YLa7Ge3Se5 (R3m) was studied in PET-OMat-S (machine-learned potential), where its unit cell volume (hexagonal axes) equals 1393 Å³ and its number of atoms in the cell equals 48. Within HSE06, CuLaBaSe3 (P2_1/m) is found to have a unit cell volume of 352.9 Å³ and a number of atoms in the cell of 12. Within PBEsol, Al3In4ScN8 (Pm) is found to have a conventional cell volume of 213.8 Å³ and a number of formula units Z of 1. Pd2Au3Sb2Si3 (P2/m) was studied in PBEsol, where its unit cell volume equals 181.8 Å³, its number of atoms in the cell equals 10 and its volume per atom equals 18.18 Å³. NiK2SiSe4 (P1) was studied in r²SCAN+rVV10, where its unit-cell volume equals 211.8 Å³ and its number of atoms in the cell equals 8. Al2GaNi4 (I4/mmm) was studied in r²SCAN, where its cell volume equals 162.3 Å³ and its number of atoms in the cell equals 14. Within PBEsol, TiCu4Al3 (P4/mmm) is found to have a unit cell volume (Z = 1) of 105.4 Å³ and a volume per atom of 13.18 Å³. Within HSE03, Zr3ZnIn2 (P4/mmm) is found to have a cell volume V of 124.7 Å³ and a number of atoms in the cell of 6. Al2Ru4NbTi (P4/mmm) was studied in WC, where its cell volume V equals 112.6 Å³, its number of atoms in the cell equals 8 and its volume per atom equals 14.08 Å³. Within vdW-DF, MgGeN2 (I-42d) is found to have a unit cell volume (16 atoms) of 202.1 Å³ and a volume per atom of 12.63 Å³. AlRe (P4/nmm) was studied in r²SCAN, where its unit cell volume equals 56.44 Å³ and its number of atoms in the cell equals 4. Ru3FeSc4 (I4/mmm) was studied in r²SCAN, where its unit cell volume (16 atoms) equals 264.5 Å³. Within PBEsol, Hf2TeSe (P-6m2) is found to have a volume of the unit cell of 82.18 Å³ and a number of atoms in the cell of 4. Within r²SCAN, Hf2ScN2 (Immm) is found to have a cell volume (Z = 2) of 140.4 Å³ and a volume per atom of 14.04 Å³. Within PET-OMAD-S (machine-learned potential), MgHgTe2 (P-4m2) is found to have a cell volume of 135.8 Å³ and a number of atoms in the cell of 4. Within r²SCAN, Ge5SSe2Te2 (I4mm) is found to have a unit-cell volume (20 atoms) of 488.0 Å³ and a volume per atom of 24.40 Å³. Within PBE, Ga6NP5 (C222) is found to have a cell volume (24 atoms) of 457.6 Å³ and a volume per atom of 19.07 Å³. Within HSE06, NbTiGe2As2 (P4mm) is found to have a volume of the conventional unit cell of 99.16 Å³ and a number of formula units Z of 1. Within r²SCAN+rVV10, SiTe (R3m) is found to have a cell volume V (hexagonal axes, Z = 3) of 149.0 Å³. Within PET-OMat-S (machine-learned potential), Al3CoRh2 (P4/mmm) is found to have a volume of the conventional unit cell of 77.42 Å³ and a number of atoms in the cell of 6. Cd2BeSSe2 (Imm2) was studied in PBE, where its unit cell volume equals 284.7 Å³, its number of atoms in the cell equals 12 and its volume per atom equals 23.73 Å³. Within r²SCAN, YAgSi (P63mc) is found to have a unit cell volume (6 atoms) of 122.9 Å³ and a volume per atom of 20.49 Å³. PbZnBa (Cmcm) was studied in PBEsol, where its cell volume equals 380.4 Å³, its number of atoms in the cell equals 12 and its volume per atom equals 31.70 Å³. Within r²SCAN, BaAl2TiO6 (R-3) is found to have a unit cell volume (hexagonal axes, 30 atoms) of 404.1 Å³.